Computed values

## tetragonal Sr4AgIn3 (P4/mmm, no. 123)
DFT-r2SCAN results
electrons per atom (filled shells, Ag 4d): 9.9
band centre from the Fermi level (filled shells, Ag 4d): -4.68 eV
electrons per atom (filled shells, In 5s): 1.6
band centre from the Fermi level (filled shells, In 5s): -5.13 eV
electrons per atom (filled shells, In 5p): 2.7
band centre from the Fermi level (filled shells, In 5p): -1.17 eV

## film of hexagonal Zr(10-11) on orthorhombic BaCl2(101)
r²SCAN+rVV10 results
remark: this method failed a lab check: work of separation
work of separation: 0.75 J/m²

## rhombohedral CrS2 (R3m, no. 160), T = 300 K
r²SCAN+rVV10 results
median speed (heat carriers along the best direction): 3.2 km/s
median lifetime (heat carriers along the best direction): 17 ps

## rhombohedral ordered Cd0.4Zn0.6S0.6Se0.4 (R3m, no. 160)
DFT-r2SCAN results
lowest optical phonon at the zone centre (negative if imaginary): 28.97 cm⁻¹